Calculated properties

Calculations on V2Hf2GeSi [P4mm, tetragonal] with r2SCAN meta-GGA yield a Re ε_r at 633 nm wavelength of 1.2 and an imaginary permittivity ε″ at 633 nm of 24.
With r2SCAN meta-GGA, we obtain for Y4Mg3Ir [P4/mmm] a Re ε_r at 633 nm wavelength of -2.7 and an imaginary permittivity ε″ at 633 nm of 14.
Calculations on AgPt2Mg8 [Imm2, orthorhombic] with r2SCAN meta-GGA yield a Re ε_r at 633 nm wavelength of -15 and an imaginary permittivity ε″ at 633 nm of 17.
With r2SCAN meta-GGA, we obtain for Cu4PdMg5 [P4/mmm, tetragonal] a Re ε_r at 633 nm wavelength of -17 and an imaginary permittivity ε″ at 633 nm of 15.
Calculations on Pd5SrP3 [Cmcm, orthorhombic] with r2SCAN meta-GGA yield a Re ε_r at 633 nm wavelength of -1.7 and an imaginary permittivity ε″ at 633 nm of 18.
Calculations on SmIr4B4 [P42/n] with r2SCAN meta-GGA yield a Re ε_r at 633 nm wavelength of 11 and an imaginary permittivity ε″ at 633 nm of 19.
Calculations on Sc4Ga5Al [P4/m] with r2SCAN meta-GGA yield a Re ε_r at 633 nm wavelength of 2.1 and an imaginary permittivity ε″ at 633 nm of 22.
With r2SCAN meta-GGA, we obtain for Zn3Ba2Ge5 [Ibam, orthorhombic] a Re ε_r at 633 nm wavelength of 2.9 and an imaginary permittivity ε″ at 633 nm of 19.
Calculations on Bi4PtPd2 [C2/m, monoclinic] with r2SCAN+rVV10 yield a Re ε_r at 633 nm wavelength of -17 and an imaginary permittivity ε″ at 633 nm of 21.
Calculations on Ti4Co2Pt3 [P-3m1] with r2SCAN meta-GGA yield a Re ε_r at 633 nm wavelength of 11 and an imaginary permittivity ε″ at 633 nm of 23.
With r2SCAN meta-GGA, we obtain for Ru6Zr5Sb [Immm, orthorhombic] a Re ε_r at 633 nm wavelength of 13 and an imaginary permittivity ε″ at 633 nm of 22.
Calculations on ZnCu2Pt [P4/mmm, tetragonal] with r2SCAN meta-GGA yield a Re ε_r at 633 nm wavelength of -13 and an imaginary permittivity ε″ at 633 nm of 20.
With r2SCAN meta-GGA, we obtain for Rh3Ca2Si5 [C2/c, monoclinic] a Re ε_r at 633 nm wavelength of 0.12 and an imaginary permittivity ε″ at 633 nm of 16.
With r2SCAN+rVV10, we obtain for Bi4InTe7 [P-3m1] a Re ε_r at 633 nm wavelength of 24 and an imaginary permittivity ε″ at 633 nm of 34.
Calculations on Sn3Ir2NiSc2La [Amm2, orthorhombic] with r2SCAN meta-GGA yield a Re ε_r at 633 nm wavelength of 5.2 and an imaginary permittivity ε″ at 633 nm of 20.
With r2SCAN meta-GGA, we obtain for Zn2Pt2MgSr [P-3m1, trigonal] a Re ε_r at 633 nm wavelength of -4.6 and an imaginary permittivity ε″ at 633 nm of 11.
With r2SCAN meta-GGA, we obtain for GaZn7Sr2 [P-4m2, tetragonal] a Re ε_r at 633 nm wavelength of -15 and an imaginary permittivity ε″ at 633 nm of 19.
With r2SCAN meta-GGA, we obtain for In5PdZr [P4/mmm, tetragonal] a Re ε_r at 633 nm wavelength of -0.41 and an imaginary permittivity ε″ at 633 nm of 24.
Calculations on MnB [Cmcm, orthorhombic] with r2SCAN meta-GGA yield a Re ε_r at 633 nm wavelength of 2.7 and an imaginary permittivity ε″ at 633 nm of 22.
With r2SCAN meta-GGA, we obtain for Al2Pd3Sc [P4/mmm, tetragonal] a Re ε_r at 633 nm wavelength of -7.8 and an imaginary permittivity ε″ at 633 nm of 8.0.
Calculations on AlMg2Ca [Cmcm, orthorhombic] with r2SCAN meta-GGA yield a Re ε_r at 633 nm wavelength of -17 and an imaginary permittivity ε″ at 633 nm of 26.
Calculations on Nb2YbRb2O7 [I4/mmm, tetragonal] with r2SCAN meta-GGA yield a Re ε_r at 633 nm wavelength of 3.9 and an imaginary permittivity ε″ at 633 nm of 0.56.
With r2SCAN meta-GGA, we obtain for IrCaAs [P213, cubic] a Re ε_r at 633 nm wavelength of 10 and an imaginary permittivity ε″ at 633 nm of 17.
With r2SCAN meta-GGA, we obtain for CuNiLa [C2/m, monoclinic] a Re ε_r at 633 nm wavelength of -1.1 and an imaginary permittivity ε″ at 633 nm of 21.